Calculated properties

crystal	symmetry	method	result
CoC4O4·4H2O	C2/c	r2SCAN+U+rVV10	elastic constant (C11) 37.7 GPa; elastic constant (C12) 45.0 GPa; elastic constant (C13) 13.4 GPa; elastic constant (C22) 118 GPa; elastic constant (C23) 23.4 GPa; elastic constant (C33) 40.9 GPa
Sc6Pt5In intermetallic	Cmmm	r²SCAN	elastic constant (C44) 26.0 GPa; elastic constant (C55) 54.9 GPa; elastic constant (C66) 25.1 GPa